Simulation summary

## Er on AlGaSb2(001)
r2SCAN results
specific interfacial energy: -1.96 J m-2

## dinickel silicide contact on silicon (110), with segregated Se
r2SCAN results
specific interfacial energy: 1.02 J m-2

## Zr$_5$Si$_3$ contact on silicon (111), with segregated Sc
r2SCAN results
specific interfacial energy: 0.53 J m-2

## zirconium contact on germanium (001)
r2SCAN results
specific interfacial energy: -2.04 J m-2